{"compound": "In4La2CaBa", "space_group": "R-3m", "method": "r²SCAN", "electric field gradient (EFG) Vzz at barium nuclei [×10²¹ V/m²]": -1.17, "quadrupole asymmetry parameter for barium": 0.00, "magnitude of the Ba quadrupole coupling constant [MHz]": 6.67, "highest ν_NQR(Ba) [MHz]": 3.33, "electric field gradient (EFG) Vzz at calcium nuclei [×10²¹ V/m²]": 0.11, "quadrupole asymmetry parameter for calcium": 0.00}
{"compound": "BaIrAl6", "space_group": "P4/mmm", "method": "r²SCAN", "electric field gradient (EFG) Vzz at barium nuclei [×10²¹ V/m²]": 6.96, "quadrupole asymmetry parameter for barium": 0.00, "magnitude of the Ba quadrupole coupling constant [MHz]": 39.7, "highest ν_NQR(Ba) [MHz]": 19.9}
{"compound": "C2H7K2NO13V2", "space_group": "P-1", "method": "r2SCAN+U+rVV10", "electric field gradient (EFG) Vzz at nitrogen nuclei [×10²¹ V/m²]": 2.92, "quadrupole asymmetry parameter for nitrogen": 0.26, "magnitude of the N quadrupole coupling constant [MHz]": 1.45, "highest ν_NQR(N) [MHz]": 1.18}
{"compound": "IrCoHf", "space_group": "Imma", "method": "r²SCAN", "electric field gradient (EFG) Vzz at cobalt nuclei [×10²¹ V/m²]": -6.09}
{"compound": "RbLiNbF6", "space_group": "P-31c", "method": "r²SCAN", "electric field gradient (EFG) Vzz at fluorine nuclei [×10²¹ V/m²]": 4.52, "quadrupole asymmetry parameter for fluorine": 0.66}
{"compound": "ZrFeTe2", "space_group": "Pmna", "method": "r2SCAN+rVV10", "electric field gradient (EFG) Vzz at iron nuclei [×10²¹ V/m²]": -6.17, "quadrupole asymmetry parameter for iron": 0.20, "electric field gradient (EFG) Vzz at zirconium nuclei [×10²¹ V/m²]": 7.08, "quadrupole asymmetry parameter for zirconium": 0.77, "magnitude of the Zr quadrupole coupling constant [MHz]": 30.1, "highest ν_NQR(Zr) [MHz]": 8.28}
{"compound": "Ga12Pt6Ca", "space_group": "R-3m", "method": "r²SCAN", "electric field gradient (EFG) Vzz at calcium nuclei [×10²¹ V/m²]": -2.47, "quadrupole asymmetry parameter for calcium": 0.00, "magnitude of the Ca quadrupole coupling constant [MHz]": 2.44, "highest ν_NQR(Ca) [MHz]": 0.523}
{"compound": "InAu4Ba", "space_group": "C2/m", "method": "r²SCAN", "electric field gradient (EFG) Vzz at barium nuclei [×10²¹ V/m²]": -4.68, "quadrupole asymmetry parameter for barium": 0.48, "magnitude of the Ba quadrupole coupling constant [MHz]": 26.7, "highest ν_NQR(Ba) [MHz]": 13.8, "electric field gradient (EFG) Vzz at indium nuclei [×10²¹ V/m²]": -5.32, "quadrupole asymmetry parameter for indium": 0.66}